First-principles data

## tetragonal Mg7NiO8 (space group P4/mmm, #123)
r2SCAN+U results
volume of the conventional unit cell (16 atoms): 148.3 Å³

## monoclinic Sr3Zn4Si2 (space group C2/m, #12)
DFT (r2SCAN) results
volume of the conventional unit cell (Z = 2): 435.5 Å³

## rhombohedral tricalcium uranate (space group R-3, #148)
hybrid DFT (HSE06) results
volume of the conventional unit cell (hexagonal axes): 912.6 Å³
number of formula units Z: 6
volume per atom: 15.21 Å³

## Zr8CuAg3 (space group P4/mmm)
DFT (r2SCAN) results
volume of the conventional unit cell: 249.5 Å³
number of formula units Z: 1

## hexagonal Sc2MnO3S (space group P-6m2, #187)
PET-OMat-S (machine-learned potential) results
remark: doubtful: it relaxed to a cell whose proportions differ from the given one's by over 8%
volume of the conventional unit cell (7 atoms): 124.4 Å³

## Cu2Sb-type MnZnSb (space group P4/nmm)
DFT-PBE results
volume of the conventional unit cell: 106.0 Å³
number of formula units Z: 2

## orthorhombic InAlS2Se (space group Cmc21, #36)
r2SCAN+D3(BJ) results
volume of the conventional unit cell (Z = 4): 465.3 Å³

## Mg4TeSe3 (space group R3m)
DFT (r2SCAN) results
volume of the conventional unit cell (hexagonal axes): 673.2 Å³
number of formula units Z: 3